Simulation summary

crystal; symmetry; functional; mean Bader effective charge Q_B of Zr [e]; mean Bader effective charge Q_B of F [e]
ZrF4; Ccce; r²SCAN+rVV10; 2.91; -0.73